C15 NdPt2(111) grown on orthorhombic MgSiN2(010)
functional: r2SCAN+rVV10
remark: this method failed a lab check: work of separation
interfacial work of separation: 2.06 J/m2

layered perovskite calcium pyroniobate (space group P21, #4), conduction electrons
functional: HSE06 with spin–orbit coupling
thermoelectric power (TEP) at 300 K with doping of 1e+18 per cubic centimetre: -570 μV/K
thermoelectric power (TEP) at 300 K with doping of 1e+19 per cubic centimetre: -372 μV/K
thermoelectric power (TEP) at 300 K with doping of 1e+20 per cubic centimetre: -182 μV/K
thermoelectric power (TEP) at 300 K with doping of 1e+21 per cubic centimetre: -70 μV/K